1. La4Y11S22 (C2/m): DFT (r2SCAN) unit cell volume 1800 Å³, number of atoms in the cell 74
2. Ti₃Si₄C₇ (#160): SevenNet-0 (machine-learned potential) unit cell volume (hexagonal axes) 484.2 Å³, number of formula units Z 3, volume per atom 11.53 Å³